Computed values

orthorhombic Al<sub>3</sub>Ba<sub>2</sub>Ge<sub>4</sub>Ni in No. 21; PET-OMat-S (machine-learned potential); cell volume V (Z = 2) 454.5 Å³; volume per atom 22.72 Å³
tetragonal PSb<sub>2</sub>Sc<sub>4</sub>Se in No. 123; GGA-PBEsol; conventional cell volume 174.1 Å³; number of formula units Z 1
tetragonal carbon ditelluride in No. 136; r2SCAN+D4; unit cell volume (6 atoms) 221.3 Å³; volume per atom 36.89 Å³
monoclinic lead disulfide in No. 14; DFT-LDA; unit cell volume (48 atoms) 1137 Å³
antifluorite diiridium phosphide; GGA-PBE; unit-cell volume (Z = 4) 174.7 Å³
tetragonal Ba<sub>4</sub>O<sub>5</sub>Sr in No. 139; SevenNet-0 (machine-learned potential); conventional cell volume 425.0 Å³; number of formula units Z 2
tetragonal As<sub>2</sub>KTa in No. 122; DFT-LDA; cell volume 509.9 Å³; number of atoms in the cell 16
rhombohedral OZr<sub>3</sub> in No. 167; r²SCAN; conventional cell volume (hexagonal axes, 24 atoms) 431.8 Å³
Y2Mg2Ru in I4/mmm; r²SCAN; cell volume V (Z = 2) 238.5 Å³
C18H10Cl2N2O4 in P21/c; r2SCAN+D3(BJ); unit cell volume (Z = 2) 718.1 Å³
tetragonal FeZr<sub>2</sub> in No. 139; DFT-LDA; unit-cell volume 101.1 Å³; number of atoms in the cell 6; volume per atom 16.86 Å³
tetragonal As<sub>2</sub>Ir<sub>2</sub>K in No. 139; r²SCAN; volume of the conventional unit cell 216.6 Å³; number of formula units Z 2; volume per atom 21.66 Å³